DFT results

Compound  Space group  Method  Fermi-level density of states [per eV per atom]
MnCoGe  Pnma  r2SCAN  0.16